{"formula": "ordered AlAs0.5P0.5", "sg": "P-4m2", "xc": "GFN1-xTB (tight binding)", "conventional cell volume [Å³]": 85.80, "number of atoms in the cell": 4}
{"formula": "Sc2Ni2CuSi5", "sg": "Ibam", "xc": "r²SCAN", "unit cell volume [Å³]": 565.6, "number of formula units Z": 4}
{"formula": "Cs2SiSb2", "sg": "C2/c", "xc": "r²SCAN+rVV10", "cell volume V (Z = 4) [Å³]": 817.2}
{"formula": "BaLaZn2Si2", "sg": "P-3m1", "xc": "rMS-RPBEl", "unit-cell volume [Å³]": 148.5, "number of formula units Z": 1}
{"formula": "CsMnCl3", "sg": "Pm-3m", "xc": "r²SCAN+U", "unit cell volume (Z = 1) [Å³]": 135.2, "volume per atom [Å³]": 27.03}
{"formula": "Li2MoTe2", "sg": "R-3c", "xc": "r²SCAN+rVV10", "unit-cell volume (hexagonal axes, Z = 36) [Å³]": 4372, "volume per atom [Å³]": 24.29}
{"formula": "stannite Cu2HgGeS4", "xc": "LDA", "unit cell volume [Å³]": 303.1, "number of formula units Z": 2}
{"formula": "CaPtAuGe2", "sg": "P4/nmm", "xc": "r²SCAN", "unit cell volume (Z = 2) [Å³]": 195.9}
{"formula": "V3O4Se2", "sg": "P3m1", "xc": "HSE06+D3(BJ)", "remark": "doubtful", "volume of the conventional unit cell [Å³]": 111.2, "number of atoms in the cell": 9}
{"formula": "Ba2HfOS3", "sg": "Immm", "xc": "r²SCAN", "unit-cell volume (14 atoms) [Å³]": 337.7, "volume per atom [Å³]": 24.12}
{"formula": "MnPt3O8", "sg": "P2/m", "xc": "HSE06", "unit cell volume (12 atoms) [Å³]": 122.8}
{"formula": "LaPdAs", "sg": "Cmcm", "xc": "PET-OMat-S (machine-learned potential)", "unit cell volume [Å³]": 271.5, "number of formula units Z": 4}
{"formula": "MgIn2Se4", "sg": "P-42m", "xc": "r²SCAN+rVV10", "unit-cell volume (7 atoms) [Å³]": 196.6, "volume per atom [Å³]": 28.08}
{"formula": "ordered Ga0.5Al0.25In0.25P0.75As0.25", "sg": "Cm", "xc": "HSE06", "cell volume V (16 atoms) [Å³]": 355.5}
{"formula": "AgCd2AlSe4", "sg": "I-42m", "xc": "PBEsol", "cell volume V (Z = 2) [Å³]": 417.7}
{"formula": "NaNSiO", "sg": "R3m", "xc": "PBEsol", "unit cell volume (hexagonal axes) [Å³]": 194.8, "number of atoms in the cell": 12}